DFT results

[SevenNet-0 (machine-learned potential)] cubic RbCdF₃: conventional cell volume (5 atoms) = 91.59 Å³, volume per atom = 18.32 Å³
[r2SCAN] hexagonal KLaO₂ in P6₃/mmc, hexagonal: conventional cell volume (Z = 2) = 149.4 Å³